Computed values

r2SCAN meta-GGA run on cubic HfSb (space group P213, No. 198) finished: nearest-neighbour bond length d(Hf–Sb) = 2.92 angstrom
r2SCAN meta-GGA run on trigonal Ga3Mn2 (space group P-3m1, No. 164) finished: nearest-neighbour bond length d(Mn–Ga) = 2.53 angstrom
r2SCAN meta-GGA run on tetragonal Bi2Zr4Sb (space group I-42d, No. 122) finished: nearest-neighbour bond length d(Zr–Sb) = 2.93 angstrom, nearest-neighbour bond length d(Zr–Bi) = 3.01 angstrom
r2SCAN meta-GGA run on tetragonal GaVRh2 (space group P4/mmm, No. 123) finished: nearest-neighbour bond length d(Rh–Ga) = 2.60 angstrom, nearest-neighbour bond length d(Rh–V) = 2.65 angstrom
r2SCAN meta-GGA run on monoclinic RuMo4 (space group C2/m, No. 12) finished: nearest-neighbour bond length d(Mo–Ru) = 2.69 angstrom, dNN(Mo–Mo) = 2.71 angstrom
r2SCAN meta-GGA run on tetragonal Ni4Si (space group I4/m, No. 87) finished: nearest-neighbour bond length d(Ni–Si) = 2.41 angstrom
r2SCAN meta-GGA run on tetragonal NiCoNaAs2 (space group I-4m2, No. 119) finished: nearest-neighbour bond length d(Co–As) = 2.33 angstrom, nearest-neighbour bond length d(Ni–As) = 2.33 angstrom, nearest-neighbour bond length d(Na–As) = 3.11 angstrom
r²SCAN+rVV10 run on AgBSe2 (space group P-1) finished: nearest-neighbour bond length d(B–Se) = 1.92 angstrom, nearest-neighbour bond length d(Ag–B) = 2.42 angstrom
r2SCAN meta-GGA run on tetragonal AgSr2O2F2 (space group I4/mmm, No. 139) finished: nearest-neighbour bond length d(Ag–O) = 2.09 angstrom, nearest-neighbour bond length d(Sr–F) = 2.52 angstrom
r2SCAN meta-GGA run on Na2AuP (space group Cmcm) finished: nearest-neighbour bond length d(Au–P) = 2.40 angstrom, nearest-neighbour bond length d(Na–P) = 2.93 angstrom
r2SCAN meta-GGA run on FeHC5O4 (space group C2/m) finished: nearest-neighbour bond length d(H–C) = 1.08 angstrom, nearest-neighbour bond length d(C–O) = 1.26 angstrom, dNN(C–C) = 1.39 angstrom, nearest-neighbour bond length d(Fe–O) = 2.00 angstrom
r2SCAN meta-GGA run on tetragonal SnMgSi4O10 (space group P4/ncc, No. 130) finished: nearest-neighbour bond length d(Si–O) = 1.61 angstrom, nearest-neighbour bond length d(Mg–O) = 2.06 angstrom, nearest-neighbour bond length d(Sn–O) = 2.34 angstrom
r2SCAN meta-GGA run on orthorhombic Pd5Fe2Mn (space group Pbam, No. 55) finished: nearest-neighbour bond length d(Mn–Pd) = 2.61 angstrom, nearest-neighbour bond length d(Fe–Pd) = 2.66 angstrom
r2SCAN meta-GGA run on monoclinic Pt8Mn2Ti (space group C2/m, No. 12) finished: nearest-neighbour bond length d(Mn–Pt) = 2.69 angstrom, nearest-neighbour bond length d(Ti–Pt) = 2.72 angstrom, dNN(Pt–Pt) = 2.74 angstrom
r²SCAN+rVV10 run on monoclinic V2TaSe6 (space group C2/m, No. 12) finished: nearest-neighbour bond length d(V–Se) = 2.43 angstrom, nearest-neighbour bond length d(Ta–Se) = 2.56 angstrom
r2SCAN meta-GGA run on tetragonal Ir4ZrCa2Ge3 (space group P-4m2, No. 115) finished: nearest-neighbour bond length d(Ir–Ge) = 2.47 angstrom, nearest-neighbour bond length d(Zr–Ir) = 2.62 angstrom, nearest-neighbour bond length d(Ca–Ge) = 3.16 angstrom
r2SCAN meta-GGA run on rhombohedral In2Zn9Y (space group R-3m, No. 166) finished: dNN(Zn–Zn) = 2.54 angstrom, nearest-neighbour bond length d(Zn–In) = 3.00 angstrom, nearest-neighbour bond length d(Y–Zn) = 3.09 angstrom
r2SCAN meta-GGA run on rhombohedral IrPm6O12 (space group R-3, No. 148) finished: nearest-neighbour bond length d(Ir–O) = 1.96 angstrom, nearest-neighbour bond length d(Pm–O) = 2.28 angstrom
r²SCAN+U run on triclinic FeCuFrF6 (space group P1, No. 1) finished: nearest-neighbour bond length d(Cu–F) = 1.89 angstrom, nearest-neighbour bond length d(Fe–F) = 1.91 angstrom, nearest-neighbour bond length d(Fr–F) = 3.09 angstrom
r2SCAN meta-GGA run on cubic HgY (space group Pm-3m, No. 221) finished: nearest-neighbour bond length d(Y–Hg) = 3.21 angstrom
r²SCAN+rVV10 run on rhombohedral Be2YRbBr8 (space group R-3, No. 148) finished: nearest-neighbour bond length d(Be–Br) = 2.09 angstrom, nearest-neighbour bond length d(Y–Br) = 2.80 angstrom, nearest-neighbour bond length d(Rb–Br) = 3.76 angstrom
r2SCAN meta-GGA run on cubic AlRhCrTi (space group F-43m, No. 216) finished: nearest-neighbour bond length d(Cr–Al) = 2.63 angstrom, nearest-neighbour bond length d(Ti–Cr) = 2.63 angstrom, nearest-neighbour bond length d(Ti–Rh) = 2.63 angstrom
r2SCAN meta-GGA run on IrAu3Zn4 (space group P4/mmm) finished: nearest-neighbour bond length d(Ir–Zn) = 2.60 angstrom, nearest-neighbour bond length d(Au–Zn) = 2.72 angstrom
r2SCAN meta-GGA run on trigonal IrPdLaO6 (space group P-31c, No. 163) finished: nearest-neighbour bond length d(Ir–O) = 1.96 angstrom, nearest-neighbour bond length d(Pd–O) = 2.00 angstrom, nearest-neighbour bond length d(La–O) = 2.44 angstrom
r2SCAN meta-GGA run on hexagonal V3Ta2Si (space group P63/mmc, No. 194) finished: dNN(V–V) = 2.40 angstrom, nearest-neighbour bond length d(V–Si) = 2.54 angstrom, nearest-neighbour bond length d(Ta–Si) = 2.88 angstrom
r²SCAN+U+rVV10 run on trigonal Mn2CuO6 (space group P-31m, No. 162) finished: nearest-neighbour bond length d(Mn–O) = 1.90 angstrom, nearest-neighbour bond length d(Cu–O) = 1.97 angstrom
r2SCAN meta-GGA run on hexagonal Al3Rh2RuSc3 (space group P-62m, No. 189) finished: nearest-neighbour bond length d(Ru–Al) = 2.55 angstrom, nearest-neighbour bond length d(Rh–Al) = 2.69 angstrom, nearest-neighbour bond length d(Sc–Rh) = 2.77 angstrom
r²SCAN+rVV10 run on triclinic C20H19N (space group P-1, No. 2) finished: nearest-neighbour bond length d(C–H) = 1.08 angstrom, nearest-neighbour bond length d(C–N) = 1.33 angstrom, dNN(C–C) = 1.39 angstrom
r²SCAN+rVV10 run on triclinic C7H15B10N (space group P-1, No. 2) finished: nearest-neighbour bond length d(C–H) = 1.08 angstrom, nearest-neighbour bond length d(H–B) = 1.18 angstrom, nearest-neighbour bond length d(C–N) = 1.33 angstrom, dNN(C–C) = 1.38 angstrom
r2SCAN meta-GGA run on ZrIrGe2 (space group Immm) finished: dNN(Ge–Ge) = 2.36 angstrom, nearest-neighbour bond length d(Ir–Ge) = 2.41 angstrom, nearest-neighbour bond length d(Zr–Ge) = 2.87 angstrom
r²SCAN+rVV10 run on monoclinic CaLiI3 (space group P21/m, No. 11) finished: nearest-neighbour bond length d(Li–I) = 2.72 angstrom, nearest-neighbour bond length d(Ca–I) = 3.10 angstrom
r²SCAN+rVV10 run on monoclinic CaTlGeCl5 (space group C2/c, No. 15) finished: nearest-neighbour bond length d(Ge–Cl) = 2.39 angstrom, nearest-neighbour bond length d(Ca–Cl) = 2.71 angstrom, nearest-neighbour bond length d(Tl–Cl) = 3.09 angstrom